Calculated properties

CoMgO2 (space group P2_1/m, No. 11) | r2SCAN+U shifted to the HSE06 gap | optical absorption edge at 1 μm⁻¹ (direct transitions only) 4.35 eV | calculated absorption onset relative to the band gap 0.34 eV | optical absorption edge at 10 μm⁻¹ (direct transitions only) 4.62 eV | α_dir(589 nm) 0.00 per μm | theoretical maximum power conversion efficiency of a 0.5 μm thick solar cell from direct absorption 0.0 %
NiTeF6 (space group R-3) | r2SCAN+U shifted to the HSE06 gap | optical absorption edge at 1 μm⁻¹ (direct transitions only) 4.91 eV | calculated absorption onset relative to the band gap 0.09 eV | optical absorption edge at 10 μm⁻¹ (direct transitions only) 4.95 eV | α_dir(589 nm) 0.00 per μm | theoretical maximum power conversion efficiency of a 0.5 μm thick solar cell from direct absorption 0.0 %
Mn2TbO5 (space group Pbam, No. 55) | r2SCAN+U shifted to the HSE06 gap (remark: 4f levels left out) | optical absorption edge at 1 μm⁻¹ (direct transitions only) 3.39 eV | calculated absorption onset relative to the band gap 0.30 eV | optical absorption edge at 10 μm⁻¹ (direct transitions only) 3.69 eV | α_dir(589 nm) 0.00 per μm | theoretical maximum power conversion efficiency of a 0.5 μm thick solar cell from direct absorption 2.1 %
C6H8N2O (space group P21/c) | r2SCAN+rVV10 shifted to the HSE06 gap | optical absorption edge at 1 μm⁻¹ (direct transitions only) 4.34 eV | calculated absorption onset relative to the band gap 0.07 eV | optical absorption edge at 10 μm⁻¹ (direct transitions only) 4.46 eV | α_dir(589 nm) 0.00 per μm | theoretical maximum power conversion efficiency of a 0.5 μm thick solar cell from direct absorption 0.0 %
GaBiO3 (space group Cm, No. 8) | r2SCAN shifted to the HSE06 gap + spin-orbit coupling | optical absorption edge at 1 μm⁻¹ (direct transitions only) 3.74 eV | calculated absorption onset relative to the band gap 0.70 eV | optical absorption edge at 10 μm⁻¹ (direct transitions only) 4.25 eV | α_dir(589 nm) 0.00 per μm | theoretical maximum power conversion efficiency of a 0.5 μm thick solar cell from direct absorption 0.3 %
AlN2H6I3 (space group C2/m, No. 12) | r2SCAN+rVV10 shifted to the HSE06 gap | optical absorption edge at 1 μm⁻¹ (direct transitions only) 3.75 eV | calculated absorption onset relative to the band gap 0.52 eV | optical absorption edge at 10 μm⁻¹ (direct transitions only) 5.01 eV | α_dir(589 nm) 0.00 per μm | theoretical maximum power conversion efficiency of a 0.5 μm thick solar cell from direct absorption 0.4 %
CrSbF10 (space group P2_1/c, No. 14) | r2SCAN+U+rVV10 shifted to the HSE06 gap | optical absorption edge at 1 μm⁻¹ (direct transitions only) 3.62 eV | calculated absorption onset relative to the band gap 0.49 eV | optical absorption edge at 10 μm⁻¹ (direct transitions only) 5.04 eV | α_dir(589 nm) 0.00 per μm | theoretical maximum power conversion efficiency of a 0.5 μm thick solar cell from direct absorption 0.8 %
CeSrCs2O4 (space group P2/m, No. 10) | r2SCAN shifted to the HSE06 gap | optical absorption edge at 1 μm⁻¹ (direct transitions only) 4.20 eV | calculated absorption onset relative to the band gap 0.27 eV | optical absorption edge at 10 μm⁻¹ (direct transitions only) 4.55 eV | α_dir(589 nm) 0.00 per μm | theoretical maximum power conversion efficiency of a 0.5 μm thick solar cell from direct absorption 0.0 %
Cs3Rb2InBr6 (space group C2/m) | r2SCAN+rVV10 shifted to the HSE06 gap | optical absorption edge at 1 μm⁻¹ (direct transitions only) 4.08 eV | calculated absorption onset relative to the band gap 0.17 eV | optical absorption edge at 10 μm⁻¹ (direct transitions only) 4.63 eV | α_dir(589 nm) 0.00 per μm | theoretical maximum power conversion efficiency of a 0.5 μm thick solar cell from direct absorption 0.0 %
BiYO2S (space group P2_1/m, No. 11) | r2SCAN shifted to the HSE06 gap | optical absorption edge at 1 μm⁻¹ (direct transitions only) 3.65 eV | calculated absorption onset relative to the band gap 0.66 eV | optical absorption edge at 10 μm⁻¹ (direct transitions only) 3.99 eV | α_dir(589 nm) 0.00 per μm | theoretical maximum power conversion efficiency of a 0.5 μm thick solar cell from direct absorption 0.6 %
NaLi2FeCO7P (space group P2_1, No. 4) | r2SCAN+U shifted to the HSE06 gap | optical absorption edge at 1 μm⁻¹ (direct transitions only) 5.80 eV | calculated absorption onset relative to the band gap 1.58 eV | optical absorption edge at 10 μm⁻¹ (direct transitions only) 6.85 eV | α_dir(589 nm) 0.00 per μm | theoretical maximum power conversion efficiency of a 0.5 μm thick solar cell from direct absorption 0.0 %
YNbP2O12S (space group Cc, No. 9) | r2SCAN shifted to the HSE06 gap | optical absorption edge at 1 μm⁻¹ (direct transitions only) 4.31 eV | calculated absorption onset relative to the band gap 0.28 eV | optical absorption edge at 10 μm⁻¹ (direct transitions only) 4.49 eV | α_dir(589 nm) 0.00 per μm | theoretical maximum power conversion efficiency of a 0.5 μm thick solar cell from direct absorption 0.0 %
BiI2Cl (space group C2/m, No. 12) | r2SCAN+rVV10 shifted to the HSE06 gap | optical absorption edge at 1 μm⁻¹ (direct transitions only) 3.30 eV | calculated absorption onset relative to the band gap 0.44 eV | optical absorption edge at 10 μm⁻¹ (direct transitions only) 3.52 eV | α_dir(589 nm) 0.00 per μm | theoretical maximum power conversion efficiency of a 0.5 μm thick solar cell from direct absorption 2.6 %
(NH4)2Co[B6O7(OH)6]2·4H2O (space group P-1, No. 2) | r2SCAN+U+rVV10 shifted to the HSE06 gap | optical absorption edge at 1 μm⁻¹ (direct transitions only) 6.15 eV | calculated absorption onset relative to the band gap 1.01 eV | optical absorption edge at 10 μm⁻¹ (direct transitions only) 8.67 eV | α_dir(589 nm) 0.00 per μm | theoretical maximum power conversion efficiency of a 0.5 μm thick solar cell from direct absorption 0.0 %
rutile CoF2 | r2SCAN+U shifted to the HSE06 gap | optical absorption edge at 1 μm⁻¹ (direct transitions only) 6.21 eV | calculated absorption onset relative to the band gap 1.19 eV | optical absorption edge at 10 μm⁻¹ (direct transitions only) 7.21 eV | α_dir(589 nm) 0.00 per μm | theoretical maximum power conversion efficiency of a 0.5 μm thick solar cell from direct absorption 0.0 %
Zn4Ta2O9 (space group P-1) | r2SCAN shifted to the HSE06 gap | optical absorption edge at 1 μm⁻¹ (direct transitions only) 5.04 eV | calculated absorption onset relative to the band gap 0.31 eV | optical absorption edge at 10 μm⁻¹ (direct transitions only) 5.43 eV | α_dir(589 nm) 0.00 per μm | theoretical maximum power conversion efficiency of a 0.5 μm thick solar cell from direct absorption 0.0 %
C6H17GeN3S3 (space group P-1, No. 2) | r2SCAN+rVV10 shifted to the HSE06 gap | optical absorption edge at 1 μm⁻¹ (direct transitions only) 4.22 eV | calculated absorption onset relative to the band gap 0.15 eV | optical absorption edge at 10 μm⁻¹ (direct transitions only) 4.80 eV | α_dir(589 nm) 0.00 per μm | theoretical maximum power conversion efficiency of a 0.5 μm thick solar cell from direct absorption 0.0 %
AgAlSe2O8 (space group P-3, No. 147) | r2SCAN shifted to the HSE06 gap | optical absorption edge at 1 μm⁻¹ (direct transitions only) 5.37 eV | calculated absorption onset relative to the band gap 0.89 eV | optical absorption edge at 10 μm⁻¹ (direct transitions only) 6.27 eV | α_dir(589 nm) 0.00 per μm | theoretical maximum power conversion efficiency of a 0.5 μm thick solar cell from direct absorption 0.0 %
V2PuSrO8 (space group I-4m2, No. 119) | r2SCAN shifted to the HSE06 gap | optical absorption edge at 1 μm⁻¹ (direct transitions only) 3.19 eV | calculated absorption onset relative to the band gap 0.01 eV | optical absorption edge at 10 μm⁻¹ (direct transitions only) 3.37 eV | α_dir(589 nm) 0.00 per μm | theoretical maximum power conversion efficiency of a 0.5 μm thick solar cell from direct absorption 2.8 %
PbKBrF2 (space group Cmcm, No. 63) | r2SCAN shifted to the HSE06 gap + spin-orbit coupling | optical absorption edge at 1 μm⁻¹ (direct transitions only) 4.78 eV | calculated absorption onset relative to the band gap 0.12 eV | optical absorption edge at 10 μm⁻¹ (direct transitions only) 4.83 eV | α_dir(589 nm) 0.00 per μm | theoretical maximum power conversion efficiency of a 0.5 μm thick solar cell from direct absorption 0.0 %
Cs3GdP2O8 (space group P2_1, No. 4) | r2SCAN shifted to the HSE06 gap | optical absorption edge at 1 μm⁻¹ (direct transitions only) 6.31 eV | calculated absorption onset relative to the band gap 0.12 eV | optical absorption edge at 10 μm⁻¹ (direct transitions only) 7.70 eV | α_dir(589 nm) 0.00 per μm | theoretical maximum power conversion efficiency of a 0.5 μm thick solar cell from direct absorption 0.0 %
C14H9BrN2O2 (space group P2_1, No. 4) | r2SCAN+rVV10 shifted to the HSE06 gap | optical absorption edge at 1 μm⁻¹ (direct transitions only) 3.87 eV | calculated absorption onset relative to the band gap 0.04 eV | optical absorption edge at 10 μm⁻¹ (direct transitions only) 3.88 eV | α_dir(589 nm) 0.00 per μm | theoretical maximum power conversion efficiency of a 0.5 μm thick solar cell from direct absorption 0.1 %
HoB6O9(OH)3 (space group R3c) | r2SCAN shifted to the HSE06 gap (remark: 4f levels left out) | optical absorption edge at 1 μm⁻¹ (direct transitions only) 8.51 eV | calculated absorption onset relative to the band gap 0.54 eV | optical absorption edge at 10 μm⁻¹ (direct transitions only) 8.91 eV | α_dir(589 nm) 0.00 per μm | theoretical maximum power conversion efficiency of a 0.5 μm thick solar cell from direct absorption 0.0 %
C26H34Cl2N6O4 (space group P-1, No. 2) | r2SCAN+rVV10 shifted to the HSE06 gap | optical absorption edge at 1 μm⁻¹ (direct transitions only) 4.01 eV | calculated absorption onset relative to the band gap 0.00 eV | optical absorption edge at 10 μm⁻¹ (direct transitions only) 4.04 eV | α_dir(589 nm) 0.00 per μm | theoretical maximum power conversion efficiency of a 0.5 μm thick solar cell from direct absorption 0.0 %